Simulation summary

ZrTa5C6 (Cmmm); PET-MAD-S 1.6 (machine-learned potential); conventional cell volume 273.6 Å³; number of formula units Z 2
Sr7W4O19 (C2/m, monoclinic); HSE; conventional cell volume (Z = 2) 795.6 Å³
K2InBiI5Br (P1, triclinic); PET-OMat-S (machine-learned potential); conventional cell volume 475.9 Å³; number of formula units Z 1
RhZn2Al (I-4m2, tetragonal); r²SCAN; conventional cell volume (8 atoms) 109.1 Å³
WMoO5 (Amm2); MACE-MPA-0 (machine-learned potential); conventional cell volume 200.5 Å³; number of atoms in the cell 14
CoNi5H3 (P31m, trigonal); r²SCAN; conventional cell volume (Z = 1) 69.66 Å³; volume per atom 7.740 Å³
Si3GeSn2 (Imm2, orthorhombic); MACE-MPA-0 (machine-learned potential); conventional cell volume 303.7 Å³; number of atoms in the cell 12
Ca3Cu2Pb2P4 (R-3m, rhombohedral); vdW-DF3-opt2; conventional cell volume (hexagonal axes, 33 atoms) 728.3 Å³
Zr2N2Te (P63/mmc); r²SCAN; conventional cell volume (Z = 2) 167.6 Å³; volume per atom 16.76 Å³
CaMgAg4Si2S8 (Amm2, orthorhombic); r²SCAN; conventional cell volume (Z = 2) 716.9 Å³
RaCuSeF (P4/nmm, tetragonal); r2SCAN+rVV10; conventional cell volume (8 atoms) 170.7 Å³
RbLaS2 (R3m, rhombohedral); GGA-PBEsol; conventional cell volume (hexagonal axes, Z = 3) 359.1 Å³; volume per atom 29.93 Å³
thortveitite-type Sc2Ge2O7 (C2/m); MACE-MPA-0+D3(BJ) (machine-learned potential); conventional cell volume 278.1 Å³; number of formula units Z 2
MnAs2O6 (P-31m, trigonal); GGA-PBE; conventional cell volume (Z = 1) 97.89 Å³; volume per atom 10.88 Å³
Th2SbN2 (I4/mmm, tetragonal); r2SCAN+rVV10; conventional cell volume (10 atoms) 224.8 Å³; volume per atom 22.48 Å³
In2Ga3BP6 (Pmm2); optB88-vdW; conventional cell volume 253.6 Å³; number of formula units Z 1; volume per atom 21.13 Å³